Simulation summary

## La4Ru (I4_1/amd)
r2SCAN results
reaction energy for releasing solid La: 0.13 eV per La atom